Simulation summary

Compound & Space group & Case & Theory & Remark & Result \\
\hline
Er$_{3}$Si$_{5}$(0001)/Si(111) interface with Sb substituted for Si & - & 0.65×10¹⁴ per cm² & r²SCAN & an idealized interface; this method failed its lab check & segregation energy from bulk Si -0.68 eV; segregation energy E$_{seg}$ from the Er$_{3}$Si$_{5}$ interior 0.28 eV \\
TlNpH$_{2}$Br$_{8}$ & P$\bar{1}$, no. 2 & - & r²SCAN+rVV10 & - & avg. Bader charge (Tl) 0.72 e; avg. Bader charge (Np) 2.13 e; avg. Bader charge (H) 0.20 e; avg. Bader charge (Br) -0.41 e \\
AgP3O9 & C2221 & - & HSE06 & - & computed bandgap energy 1.58 eV \\
La2Pd3GeSi4 & P-4m2 & - & r²SCAN & - & volumetric mass density 7.00 g/cm3 \\